At the r²SCAN+rVV10 level, Tl$_2$CdI$_2$F$_2$ (space group I4/mmm) shows a zz component of the Tl electric-field-gradient tensor in its principal axis system of 9.31 ×10²¹ V/m², a η of the EFG at Tl of 0.00, a zz component of the Cd electric-field-gradient tensor in its principal axis system of -4.11 ×10²¹ V/m², a η of the EFG at Cd of 0.00, a zz component of the I electric-field-gradient tensor in its principal axis system of 22.7 ×10²¹ V/m² and a η of the EFG at I of 0.00.
According to r²SCAN+U, ZnMnP$_2$O$_7$ (space group P2$_1$/c) has a zz component of the Zn electric-field-gradient tensor in its principal axis system of 6.91 ×10²¹ V/m², a η of the EFG at Zn of 0.12, a magnitude of the Zn quadrupole coupling constant of 20.4 MHz, a highest zero-field quadrupole resonance frequency of the Zn nuclei of 6.09 MHz, a zz component of the Mn electric-field-gradient tensor in its principal axis system of 3.24 ×10²¹ V/m² and a η of the EFG at Mn of 0.79.
According to r2SCAN meta-GGA, CaZn2Al3 (space group P6/mmm) has a zz component of the Ca electric-field-gradient tensor in its principal axis system of 0.71 ×10²¹ V/m², a η of the EFG at Ca of 0.00, a magnitude of the Ca quadrupole coupling constant of 0.702 MHz, a highest zero-field quadrupole resonance frequency of the Ca nuclei of 0.150 MHz, a zz component of the Zn electric-field-gradient tensor in its principal axis system of -4.12 ×10²¹ V/m² and a η of the EFG at Zn of 0.00.
According to r2SCAN meta-GGA, Ca3CuAl3Si2 (space group P-62m) has a zz component of the Si electric-field-gradient tensor in its principal axis system of -5.08 ×10²¹ V/m² and a η of the EFG at Si of 0.00.